Calculated properties

Al₄V₂Zr (I4/mmm) / r2SCAN / field gradient Vzz (Zr) 3.30 ×10²¹ V/m² / field gradient's asymmetry (Zr) 0.00 / quadrupole coupling size (Zr) 14.0 MHz / highest NQR line (Zr) 4.21 MHz / field gradient Vzz (V) -5.58 ×10²¹ V/m² / field gradient's asymmetry (V) 0.00
RhNi₂Hf₃ (Cmmm) / r2SCAN / field gradient Vzz (Ni) 0.37 ×10²¹ V/m² / field gradient's asymmetry (Ni) 0.49 / quadrupole coupling size (Ni) 1.44 MHz / highest NQR line (Ni) 0.749 MHz / field gradient Vzz (Rh) -6.20 ×10²¹ V/m² / field gradient's asymmetry (Rh) 0.11